Simulation summary

Compound & Symmetry & Method & Result \\
\hline
Li$_{3}$CuNi$_{2}$O$_{6}$ & C2/m, no. 12 & r²SCAN+U & unit cell volume (Z = 2) 202.6 Å³ \\
CaMg$_{3}$F$_{8}$ & Immm, no. 71 & PBEsol & unit cell volume 291.3 Å³; number of formula units Z 2 \\
Ca$_{3}$Al$_{2}$Ge$_{3}$O$_{12}$ garnet & - & r2SCAN & unit cell volume 1779 Å³; number of atoms in the cell 160 \\
Nb5Mn4Cu & P4/mmm & PBEsol & unit cell volume 140.3 Å³; number of atoms in the cell 10; volume per atom 14.03 Å³ \\
Sb2AlAs3 & I-4m2 & PBE+D3(BJ) & unit cell volume 338.7 Å³; number of atoms in the cell 12 \\
LiLu$_{2}$O$_{3}$(OH) & Pm, no. 6 & PBE0 & unit cell volume (Z = 1) 85.84 Å³ \\
TiMo$_{2}$NbSe$_{8}$ & Pmm2, no. 25 & r²SCAN+rVV10 & unit cell volume 256.9 Å³; number of formula units Z 1 \\
YAgTe$_{2}$ & P-42$_{1}$m, no. 113 & r²SCAN+rVV10 & unit cell volume (Z = 2) 235.0 Å³ \\
FeInTh$_{2}$AsO$_{5}$ & P2$_{1}$/m, no. 11 & r2SCAN & unit cell volume 330.4 Å³; number of atoms in the cell 20 \\
Be$_{5}$Hf & P6/mmm, no. 191 & rSCAN & unit cell volume (Z = 1) 60.45 Å³ \\
Na$_{8}$PdBi$_{7}$Sb$_{2}$ & P4/mmm, no. 123 & r2SCAN & unit cell volume (18 atoms) 487.4 Å³ \\
Ba$_{2}$YAgO$_{3}$Te & P4/nmm, no. 129 & r2SCAN & unit cell volume 344.0 Å³; number of atoms in the cell 16 \\